DFT results

monoclinic phosphorus trioxide in No. 4 by r2SCAN+rVV10 → bulk modulus 25 GPa
orthorhombic BNiV in No. 63 by r2SCAN → bulk modulus 262 GPa
rhombohedral CrS₆Zr₃ in No. 148 by r2SCAN → bulk modulus 57 GPa
tetragonal Al₄Co₃Mn in No. 123 by r2SCAN → bulk modulus 141 GPa
tetragonal CoFe₃ in No. 129 by r2SCAN → bulk modulus 188 GPa
monoclinic GeS₃Si in No. 14 by r2SCAN+rVV10 → bulk modulus 21 GPa
Sr2CuGa in R3m by r2SCAN → bulk modulus 21 GPa
tetragonal AlY₂Zn₇ in No. 115 by r2SCAN → bulk modulus 86 GPa
CaNi4Ge in Cmmm by r2SCAN → bulk modulus 140 GPa
Sr2Sb in I4/mmm by r2SCAN+rVV10 → bulk modulus 31 GPa
tetragonal AgCu₄Pd₃ in No. 139 by r2SCAN → bulk modulus 161 GPa
monoclinic B₄Ni₂Pt₅ in No. 12 by r2SCAN → bulk modulus 148 GPa